{"compound": "Al4P3As", "space_group": "I-42m", "system": "+2.4% uniaxial strain along [001]", "method": "r2SCAN meta-GGA", "volume [Å^3/atom]": 21}
{"compound": "CuV3(PO4)4", "space_group": "Pm", "method": "r2SCAN+U", "elastic modulus c44 [GPa]": 52.5, "elastic modulus c55 [GPa]": 43.4, "elastic modulus c66 [GPa]": 30.8, "elastic modulus c15 [GPa]": 0.5, "elastic modulus c25 [GPa]": 2.7, "elastic modulus c35 [GPa]": 8.0}
{"compound": "BiInS2", "space_group": "C2/m", "method": "r2SCAN+SOC", "remark": "The undoped crystal's own electrons and holes change the coefficient by 10 μV/K or more up to 10²⁰ per cm³ at 300 K, up to 10²⁰ at 600 K and up to 10²⁰ at 900 K, and the second set's often at heavier doping and lower temperature too. Those values hang on the overlap, and on giving electrons and holes the same relaxation time. r2SCAN can close a real gap. HSE06 gives these bands no gap", "undoped Seebeck coefficient at 300 K [uV/K]": 15, "undoped Seebeck coefficient at 600 K [uV/K]": 20, "undoped Seebeck coefficient at 900 K [uV/K]": 13}
{"compound": "CrCo", "space_group": "P-6m2", "method": "r2SCAN meta-GGA", "electronic DOS in a window of about ±0.2 eV centered on the Fermi energy [states/eV per atom]": 1.208, "avg. Fermi velocity vF [10⁵ m/s]": 3.105, "ΔE relative to P4/mmm [meV/atom]": 101.5}
{"compound": "LaAu2AlGe", "space_group": "P4/nmm", "method": "r2SCAN meta-GGA", "resistivity–mean free path product along the worst axis [×10⁻¹⁶ Ω m²]": 21.2}
{"compound": "IrSbP", "space_group": "P21/c", "system": "-1.5% isotropic strain within the (001) plane", "method": "DFT (PBEsol)", "lowest zone-center optical phonon frequency (negative if imaginary) [cm-1]": 98.53}
{"compound": "PbB4O7 (lead tetraborate)", "space_group": "Pmn21", "system": "electron carriers", "method": "r2SCAN+SOC", "thermopower at 900 K for a doping level of 1e+18 cm⁻³ [uV/K]": -630, "thermopower at 900 K for a doping level of 1e+19 cm⁻³ [uV/K]": -432, "thermopower at 900 K for a doping level of 1e+20 cm⁻³ [uV/K]": -239, "thermopower at 900 K for a doping level of 1e+21 cm⁻³ [uV/K]": -81}
{"compound": "SnBi3", "space_group": "Pmm2", "method": "vdW-DF3-opt2", "E_f [eV per atom]": 0.0}
{"compound": "C12H10Cl3N2Sb(001) surface", "space_group": "P-1", "system": "Cl termination above H2Cl", "method": "r2SCAN+rVV10", "tensile surface stress τ averaged over in-plane directions [N/m]": 0.0}
{"compound": "AmMgH4", "space_group": "Cmc21", "method": "r2SCAN meta-GGA", "volume magnetization μ0M [T]": 1.20, "spin polarization at the Fermi level [%]": 100}
{"compound": "Ir4Ru5", "space_group": "I4/mmm", "method": "DFT (PBEsol)", "electronic DOS in a window of about ±0.2 eV centered on the Fermi energy [states/eV per atom]": 0.986}
{"compound": "Nb5Bi4(110) surface", "space_group": "I4/m", "system": "slab: large", "method": "RPBE", "hydrogen adsorption energy calculated with the RPBE functional [eV]": 0.25, "ΔE_ads(OH) at the RPBE level [eV]": -0.53, "ΔE(*H) − ΔE(*OH) (GGA-RPBE) [eV]": 0.78}